According to r²SCAN+U, Y3Al3Cr2O12 in Ia-3d has a one-dimensional rms displacement of Y atoms at 0 K of 0.034 Å, a one-dimensional rms displacement of Al atoms at 0 K of 0.041 Å, a one-dimensional rms displacement of Cr atoms at 0 K of 0.035 Å and a one-dimensional rms displacement of O atoms at 0 K of 0.052 Å.
According to DFT (PBEsol), Hf2TaNbGe2 in Immm (applied [001]–[010] shear of +3%) has a min. optical phonon freq. at Γ (imag. as negative) of 89.96 1/cm.